We ran r2SCAN+rVV10 on the (2 2 1) cubic Zr$_3$MgN surface (#221) and found that its work function φ is 3.76 eV.
When the (100) surface of Zr8O3N2 (C2/m) is calculated with r2SCAN meta-GGA, the work function φ is 4.04 eV.
When the (1 0 $\bar{1}$) monoclinic ScSe$_3$ surface (#11) is calculated with r2SCAN+rVV10, the work function φ is 5.62 eV.
When the (111) surface of UAl3 (Pm-3m) (9.7 Å film) is calculated with r2SCAN meta-GGA (remark: not the ground state; doubtful), the work function φ is 3.52 eV.
When the (0 1 0) double perovskite OsFeCa$_2$O$_6$ surface (8.3 Å thick film) is calculated with r2SCAN+rVV10, the work function φ is 4.95 eV.
When the (10$\bar{1}$1) trigonal Zn$_2$CaBaGe$_2$ surface (#164) (terminated by half a plane of Ca over Zn) is calculated with r2SCAN meta-GGA, the work function φ is 2.93 eV.
We ran r2SCAN meta-GGA on the (0 0 1) orthorhombic Ga$_3$PdEu surface (#63) (terminated by half a plane of Ga over EuPdGa) and found that its work function φ is 3.87 eV.
We ran r2SCAN meta-GGA on the (5 1 0) monoclinic Sn$_4$PtRh$_2$ surface (#12) and found that its work function φ is 4.55 eV.
We ran GGA-PBEsol on a (101) film of MnFe2Al3 (about 8 Å thick ({310} on the underlying cubic axes), with Cd for the outermost Al) and found that its work function φ is 4.21 eV.
We ran r2SCAN meta-GGA on the (0001) rhombohedral Al$_2$Mg$_3$B$_8$O surface (#166) and found that its work function φ is 4.04 eV.
When the (114) surface of Sc5Ga2Sb (I4/mcm) is calculated with r2SCAN+rVV10, the work function φ is 3.70 eV.
When the (1 1 2) tetragonal Cu$_2$RhHf surface (#139) is calculated with r2SCAN meta-GGA, the work function φ is 4.55 eV.
We ran r2SCAN meta-GGA on the (0 0 1) orthorhombic Cu$_4$Y$_3$Si$_4$ surface (#71) (terminated by YSi$_2$ over Y) and found that its work function φ is 4.20 eV.
When the (1 3 0) orthorhombic Co$_5$BaP$_3$ surface (#63) is calculated with r2SCAN meta-GGA, the work function φ is 3.38 eV.
When the (1 0 0) orthorhombic Mo$_4$WNb$_2$ surface (#42) (7.9 Å thick film) is calculated with GGA-PBEsol, the work function φ is 4.03 eV.
When the (1 1 6) tetragonal Ni$_6$Y$_2$TbB$_6$C$_3$ surface (#139) (without spin polarization) is calculated with r2SCAN meta-GGA, the work function φ is 4.00 eV.
We ran r2SCAN meta-GGA on the (111) surface of Au2MnAl (Fm-3m) (ending in Au over Mn) and found that its work function φ is 4.42 eV.
We ran r2SCAN meta-GGA on the (010) surface of Zr2Ni3Ga5 (Cmc21) (no spin) and found that its work function φ is 4.60 eV.
We ran r2SCAN meta-GGA on a film with its surfaces parallel to the (10$\bar{1}$0) planes of EuMg$_2$ (film thickness ~11 Å) and found that its work function φ is 2.95 eV.
We ran GGA-PBEsol on the (11-20) surface of Zn2WMoN4 (P-6m2) (5.8 Å film) (remark: doubtful) and found that its work function φ is 4.08 eV.
We ran r2SCAN meta-GGA on the (1 0 0) Heusler InCu$_2$La surface (terminated by 2 Cu over LaIn) and found that its work function φ is 3.70 eV.
We ran r2SCAN meta-GGA on the (023) surface of MoTc2B (Cmcm) and found that its work function φ is 4.58 eV.
When a (100) film of Au3InGaSb (about 8 Å thick (on the ordered crystal's own axes)) is calculated with GGA-PBEsol, the work function φ is 4.41 eV.
We ran r2SCAN+rVV10 on the (100) surface of La4Sb3 (I-43d) (ending in half a plane of La over 2 Sb) and found that its work function φ is 3.11 eV.